Computed values

LaCu2Si2 [I4/mmm], (101) surface, ending in La over Cu by r2SCAN → work function 1.9 eV
Cr2Mn3H5 [C2/m], (21-1) surface by r2SCAN → work function 4.5 eV
Y$_{4}$CuIn [P2$_{1}$/m], (010) surface, slab thickness = 10.4 Å by PBEsol → work function 2.7 eV
CaAuIn [Pnma], (101) surface by r²SCAN+rVV10 → work function 3.1 eV